| compound | symmetry | case | method | remark | result |
|---|---|---|---|---|---|
| hexagonal InFeO3 | - | pressure: 3 GPa | MACE-MPA-0 (machine-learned potential) | not the ground state | lowest optical phonon at the zone centre (negative if imaginary) 75.04 cm⁻¹ |
| LuNi | Pm-3m | lattice parameters set to ScNi values | DFT (PBEsol) | - | net magnetic moment 0.0 μB/atom |
| VPd7 | Fm-3m | - | r²SCAN+rVV10 | - | volume 15 Å³/atom |
| MgCdSe2 | Cm | pressure: 1 GPa | evGW@r²SCAN | - | calculated smallest direct gap 3.208 eV |
| Sn3Ge5 | P-4m2 | - | HISS | - | volume 27 Å³/atom |
| HfTi3CrC5 | R3m | - | PET-OMat-S (machine-learned potential) | - | bulk modulus 247 GPa |
| SrAs2O6 | P-31m | native strontium interstitial (Sr_i) | r²SCAN with HSE06 band edges | further charges may be stable | emission width at 300 K (hole capture at charge 0) 0.68 eV |
| CsCuPuCl6 | C2 | - | r²SCAN+U+rVV10 | - | formation energy -1.9 eV/atom |
| AgAlTeSe | Cc | (010) surface | r2SCAN meta-GGA | - | surface ionization energy 5.7 eV |
| Ca2Ni3PdSb4 | P-4m2 | - | r2SCAN meta-GGA | - | interband ε2 (3 eV) 9.3; interband ε2 (5 eV) 7.8 |
| Zn3Sc2N4 | P6_3/mmc | - | r2SCAN meta-GGA | - | density 5.56 g/cm³; energy above competing phases 1 meV/atom |
| LaZr2N3 | Immm | - | DFT (PBEsol) | - | formation energy -1.7 eV/atom |
| Ca4Pd3Au | Pmm2 | - | r2SCAN meta-GGA | - | states at the Fermi level per eV per atom of its element (Ca 3d) 0.26; states at the Fermi level per eV per atom of its element (Pd 4d) 0.076; states at the Fermi level per eV per atom of its element (Au 5d) 0.029 |
| Mg2FeIr4Ge3 | P-4m2 | - | v2-sregTM | - | net magnetic moment 0.3 μB/atom |
| Ba8AsP3Br4 | R-3m | - | r²SCAN+rVV10 | - | volume 37 Å³/atom |
| NdMoBO6 | P21/c | - | r2SCAN meta-GGA | - | mean Bader basin volume (Nd) 16.0 Å³; mean Bader basin volume (Mo) 10.1 Å³; mean Bader basin volume (B) 1.4 Å³; mean Bader basin volume (O) 14.1 Å³ |
| Li3Nb7O19 | P6_3/m | - | HSE06 hybrid DFT | - | calculated least direct gap 3.78 eV; calculated band gap with spin-orbit coupling 3.56 eV |
| Mn2NiPtSi2 | Pmc2_1 | - | r2SCAN meta-GGA | - | lead of parallel spins with both orders on one structure 42.9 meV per magnetic atom; change of the lead of parallel spins for each 1% more volume -2.85 meV per magnetic atom; excess volume of parallel spins over the opposed order -0.75 %; size of the moments with parallel spins over that in the opposed order 0.98 |
| Sc4SbS3 (10-12) surface | P6_3/mmc | - | r2SCAN meta-GGA | - | work function 3.6 eV |
| CaSn | I4/mmm | - | r2SCAN meta-GGA | - | plasma frequency 4.53 eV; rms Fermi velocity 8.27 ×10⁵ m/s; resistivity times mean free path 20.8 ×10⁻¹⁶ Ω m²; lowest plasma frequency 2.80 eV; highest plasma frequency 5.19 eV; resistivity times mean free path along best axis 16.0 ×10⁻¹⁶ Ω m² |
| Mg4P6N12Te | P6_3mc | - | derived from first-order quasi-harmonic phonons in HSE06 (with r²SCAN's k-mesh correction) | - | thermoelastic relaxation strength at 300 K by HSE06 0.53 parts per thousand |
| YInF6 | Fm-3m | Mg on Y's site | HSE06 hybrid DFT | further charges may be stable | transition level above valence band (+1/-1) 1.52 eV; transition level below conduction band (+1/-1) 6.77 eV |
| LiY2IrO6 | P2_1/c | 193Ir nuclear gamma resonance (NGR) spectrum | r2SCAN meta-GGA | - | isomer shift against Ir metal (Ir) 0.07 mm/s |
| Zr6AuSb2 | P-62m | - | r2SCAN meta-GGA | - | interband ε2 (3 eV) 12; interband ε2 (5 eV) 8.3 |
| CaF2 | Fm-3m | O on F's site next to Y on Ca's site | HSE06 hybrid DFT | the host may rearrange around O_F–Y_Ca(-2); shallow levels aren't counted | lowest stable charge -2 e |
| YVO4 | I41/amd | neutral O vacancy, O-rich | r2SCAN meta-GGA | - | formation energy 5.7 eV |
| ZnMn2(PO4)2·H2O | P2_1/c | - | r²SCAN+U | - | electron density of states mass 0.48 m_e; effective density of conduction states at 300 K 8.4e+18 per cm³; distance to the next conduction band of its spin 1.23 eV; hole mass 31 m_e; hole density of states mass 15 m_e; effective density of valence states at 300 K 1.5e+21 per cm³ |
| amorphous O-Si-N (36.4 at.% Si and 18.2 at.% N, balance O) | - | tellurium replacing silicon (TeSi) | HSE06 hybrid DFT | this method failed its lab check in oxides; a learned potential made the glass; HSE06 spreads holes too much in silica; often metastable | standard deviation over sites of the transition level above valence band (+2/+1) 0.54 eV |
| V9Mn2 | C2/m | - | r2SCAN meta-GGA | - | unscreened plasma energy of free electrons 4.93 eV; least unscreened plasma energy over polarisations 4.62 eV; lowest plasmon 10.71 eV; sunlight absorbed by an opaque piece 36 %; daylight through a 10 nm film 14 %; width of hyperbolic range 0.00 eV |
| Ca3SiO | Imma | hole transport | HSE06+SOC | - | Seebeck coefficient at 900 K (doping 1e+18 per cm³) 251 μV/K; Seebeck coefficient at 900 K (doping 1e+19 per cm³) 364 μV/K; Seebeck coefficient at 900 K (doping 1e+20 per cm³) 191 μV/K; Seebeck coefficient at 900 K (doping 1e+21 per cm³) 71 μV/K |
| TaMo2AlB8 | P6/mmm | - | PET-OMAD-S (machine-learned potential) | - | elastic constant C44 87.24 GPa; Poisson's ratio (Hill average) 0.236; longitudinal speed of sound in a polycrystal 7.448 km/s; transverse speed of sound in a polycrystal 4.378 km/s; elastic Debye temperature 702.9 K |
| Hf3TaMn3Fe5 | P3m1 | - | r2SCAN meta-GGA | - | net magnetic moment 1.2 μB/atom |